DFT results

[r2SCAN+U] EuCoOSe in P6₃mc: Weiss temperature = -157 K